Simulation summary

* HfTa2NbC4 (P2/m): r2SCAN bulk modulus 309 GPa
* Ba2SnSbAs (P21/m): r2SCAN + spin-orbit coupling r2SCAN gap with the coupling 0.09 eV
* wurtzite-derived Zn3MoN4 (110) surface, Zn termination above N and Zn: r2SCAN tensile surface stress averaged over directions -1.3 N/m
* AgCuF3 (C2/m): r2SCAN+U energy above hull 15 meV/atom, density 5.91 g/cm³